DFT results

monoclinic RaSrCrAmO6 in #15; r2SCAN+U shifted to the HSE06 gap; RI (long-wavelength limit): 2.25; optical dielectric constant: 5.08; n at 589 nm: 2.39; static electronic birefringence: 0.005; birefringence Δn at 589 nm: 0.008; E_onset (direct absorption, α = 1/μm): 2.57 eV
TlCoVCl6 in C2; r2SCAN+U+rVV10 shifted to the HSE06 gap; RI (long-wavelength limit): 1.89; optical dielectric constant: 3.56; n at 589 nm: 1.95; static electronic birefringence: 0.042; birefringence Δn at 589 nm: 0.061; Abbe number V_d: 17
Rb2Ti3O7 in P21/m; r2SCAN shifted to the HSE06 gap; RI (long-wavelength limit): 2.01; optical dielectric constant: 4.03; n at 589 nm: 2.06; static electronic birefringence: 0.081; birefringence Δn at 589 nm: 0.084; Abbe number V_d: 26
KCuPuSe3 in Cmcm; r2SCAN+rVV10 shifted to the HSE06 gap; RI (long-wavelength limit): 2.92; optical dielectric constant: 8.55; n at 589 nm: 2.29; static electronic birefringence: 0.854; birefringence Δn at 589 nm: 0.409; E_onset (direct absorption, α = 1/μm): 1.29 eV
monoclinic BaWTeO5F2 in #14; r2SCAN shifted to the HSE06 gap; RI (long-wavelength limit): 1.94; optical dielectric constant: 3.78; n at 589 nm: 1.99; static electronic birefringence: 0.114; birefringence Δn at 589 nm: 0.135; Abbe number V_d: 27
monoclinic BiCuO3 in #14; r2SCAN shifted to the HSE06 gap; RI (long-wavelength limit): 2.59; optical dielectric constant: 6.72; n at 589 nm: 3.06; static electronic birefringence: 0.231; birefringence Δn at 589 nm: 0.181; E_onset (direct absorption, α = 1/μm): 2.16 eV
triclinic KCo2PdBr8 in #2; r2SCAN+U+rVV10 shifted to the HSE06 gap; RI (long-wavelength limit): 2.39; optical dielectric constant: 5.69; n at 589 nm: 2.43; static electronic birefringence: 0.156; birefringence Δn at 589 nm: 0.381; E_onset (direct absorption, α = 1/μm): 1.19 eV
monoclinic NaSn2VCl8 in #10; r2SCAN+U+rVV10 shifted to the HSE06 gap; RI (long-wavelength limit): 2.03; optical dielectric constant: 4.13; n at 589 nm: 2.16; static electronic birefringence: 0.073; birefringence Δn at 589 nm: 0.150; E_onset (direct absorption, α = 1/μm): 2.38 eV
anti-Ruddlesden–Popper Ca4As2O; r2SCAN shifted to the HSE06 gap; RI (long-wavelength limit): 2.60; optical dielectric constant: 6.74; n at 589 nm: 2.97; static electronic birefringence: 0.082; birefringence Δn at 589 nm: 0.259; E_onset (direct absorption, α = 1/μm): 2.21 eV
rhombohedral Cs6CaCl8 in #148; r2SCAN+rVV10 shifted to the HSE06 gap; RI (long-wavelength limit): 1.62; optical dielectric constant: 2.62; n at 589 nm: 1.64; static electronic birefringence: 0.003; birefringence Δn at 589 nm: 0.003; Abbe number V_d: 48
LiTl4I5 in R-3m; r2SCAN+rVV10 shifted to the HSE06 gap; RI (long-wavelength limit): 2.36; optical dielectric constant: 5.57; n at 589 nm: 2.54; static electronic birefringence: 0.113; birefringence Δn at 589 nm: 0.148; E_onset (direct absorption, α = 1/μm): 2.84 eV
monoclinic CrSbSe3 (chromium antimony triselenide) in #11; r2SCAN+rVV10 shifted to the HSE06 gap; RI (long-wavelength limit): 3.86; optical dielectric constant: 14.9; n at 589 nm: 3.94; static electronic birefringence: 0.630; birefringence Δn at 589 nm: 0.465; E_onset (direct absorption, α = 1/μm): 0.70 eV
monoclinic NaCr3S5 in #12; r2SCAN shifted to the HSE06 gap; RI (long-wavelength limit): 2.78; optical dielectric constant: 7.75; n at 589 nm: 3.20; static electronic birefringence: 0.157; birefringence Δn at 589 nm: 0.253; E_onset (direct absorption, α = 1/μm): 2.39 eV
orthorhombic Mg2VN3 in #36; r2SCAN shifted to the HSE06 gap; RI (long-wavelength limit): 2.39; optical dielectric constant: 5.70; n at 589 nm: 2.52; static electronic birefringence: 0.119; birefringence Δn at 589 nm: 0.134; Abbe number V_d: 13
triclinic RbSeBr3 in #1; r2SCAN+rVV10 shifted to the HSE06 gap; RI (long-wavelength limit): 2.28; optical dielectric constant: 5.21; n at 589 nm: 2.52; static electronic birefringence: 0.365; birefringence Δn at 589 nm: 0.516; E_onset (direct absorption, α = 1/μm): 2.87 eV
monoclinic V3OF11 in #7; r2SCAN+U+rVV10 shifted to the HSE06 gap; RI (long-wavelength limit): 1.75; optical dielectric constant: 3.08; n at 589 nm: 1.79; static electronic birefringence: 0.147; birefringence Δn at 589 nm: 0.156; Abbe number V_d: 29